First-principles data

According to r²SCAN, harmonic, stannite Cu₂HgSnTe₄ has a maximum phonon frequency (r2SCAN) of 189 cm⁻¹, a lowest cell-doubling phonon frequency (r2SCAN, negative if imaginary) of 28 cm⁻¹, an edge wavenumber ratio ν_high/ν_low for the first gap in the r2SCAN lattice vibration spectrum (1 in the absence of a gap) of 1, a single-axis r.m.s. atomic displacement √⟨u²⟩ of Sn at T = 0 K (r2SCAN meta-GGA) of 0.0403 Å, a Sn phonon band center from r2SCAN of 126 cm⁻¹ and a mean force constant of Sn (r2SCAN) of 135 N/m.
At the r²SCAN+U level, Na₉FeMo₆O₂₄ (R3̄, No. 148) shows a magnetic polarization J of 0.097 T.
According to r2SCAN meta-GGA, α-Zr (P63/mmc) has a thermal pressure slope ∂Pth/∂T along a at 300 K of 1.6 MPa/K, a temperature derivative of thermal pressure in the b direction at 300 K of 1.6 MPa/K and a thermal pressure coefficient along the c axis at 300 K of 1.9 MPa/K.
According to r²SCAN+rVV10, CaSb₃ (P1̄, No. 2) has an interband ε2 at 0.5 eV of 3.1, an interband ε2 at 0.75 eV of 5.8, an interband ε2 at 1 eV of 9.3, an interband ε2 at 1.25 eV of 16, an interband ε2 at 1.5 eV of 24 and an interband ε2 at 2 eV of 28.
At the r2SCAN meta-GGA level, ZrCuSiAs-type LaMnAsO shows a calculated density of 6.15 g/cc, an energy relative to the most stable decomposition products of -174 meV atom⁻¹ and a crystal binding energy relative to isolated atoms of 5.42 eV per atom.
At the r2SCAN meta-GGA level, Ti₂NbAl₅ (I4/mmm, No. 139) shows an enthalpy of formation of -0.43 eV per atom.
At the r2SCAN meta-GGA level, Pb₂Zn₃S₂Se₃ (Imm2, No. 44) shows a lowest q = 0 optical phonon frequency ν_opt (minus sign if imaginary) of -42.11 cm⁻¹.
According to r²SCAN+rVV10, K₂SiP₂ (Ibam, No. 72) (T = 600 K) has a lattice contribution to the thermal conductivity along a within one grain of size 100 nm of 0.76 W/(m·K), a lattice thermal conductivity along the b axis within a single 100 nm grain of 0.71 W/(m·K) and a lattice contribution to the thermal conductivity along c within one grain of size 100 nm of 2.1 W/(m·K).
According to r2SCAN meta-GGA, RhCu₅Zn₂ (Pbam, No. 55) has a Drude plasma energy ħΩ_p of 4.81 eV, a vF,rms of 6.12 ×10⁵ m/s, a bulk resistivity × electron mean free path of 14.4 ×10⁻¹⁶ Ω m², a smallest intraband plasma frequency of 4.06 eV, a largest intraband plasma frequency of 5.51 eV and an electrical resistivity times electron mean free path (ρ·λ) for transport along the best axis of 10.8 ×10⁻¹⁶ Ω m².
According to r²SCAN+rVV10, SrBiSb (P2₁/m, No. 11) has a smallest antimony–antimony separation d_min of 2.93 Å, a smallest bismuth–bismuth separation d_min of 3.10 Å and a Sr–Sb nearest-neighbor distance of 3.41 Å.
According to HSE06 hybrid DFT, free holes in NaNdSe₂ (R3̄m, No. 166) has a Seebeck coefficient at 300 K and a carrier concentration of 1e+18 cm⁻³ of 614 μV K⁻¹, a Seebeck coefficient at 300 K and a carrier concentration of 1e+19 cm⁻³ of 416 μV K⁻¹, a Seebeck coefficient at 300 K and a carrier concentration of 1e+20 cm⁻³ of 222 μV K⁻¹ and a Seebeck coefficient at 300 K and a carrier concentration of 1e+21 cm⁻³ of 70 μV K⁻¹.
According to r²SCAN+rVV10, Rb₂PaOCl₅ (I4mm, No. 107) has a formation energy relative to the convex hull of 47 meV atom⁻¹, a crystal binding energy relative to isolated atoms of 4.49 eV per atom, a calculated density of 3.78 g/cc and a formation energy E_f calculated with spin–orbit coupling (SOC) of -2.505 eV per atom.
At the r2SCAN meta-GGA level, BaCa₃Ni (Pm3̄m, No. 221) shows an interband ε2 at 3 eV of 4.2 and an interband ε2 at 5 eV of 1.9.
At the r2SCAN meta-GGA level, the TbZn₃ (001) surface (Pnma, No. 62) (Tb termination above Zn) shows an outward displacement of the outermost Tb atoms relative to the slab centre of -0.06 Å.
According to rVV10, Sn₂O₃ (P2₁/c, No. 14) has a theoretical minimum direct energy gap of 1.450 eV.
According to DFT (PBEsol), ZnHg₄STe₄ (Imm2, No. 44) has a theoretical VBM–CBM gap of 0.00 eV.